## BaSr$_2$FeO$_5$ (Immm, #71)
hybrid DFT (HSE06) results
computed gap of one spin: 3.22 eV

## tetragonal Sr2FeSnO6 (#123)
hybrid DFT (HSE06) results
computed gap of one spin: 3.00 eV

## Eu$_3$TcO$_6$ (R-3, #148)
hybrid DFT (HSE06) results
computed gap of one spin: 4.81 eV

## KHg(SO$_4$)$_2$ (P-3, #147)
hybrid DFT (HSE06) results
computed gap of one spin: 5.17 eV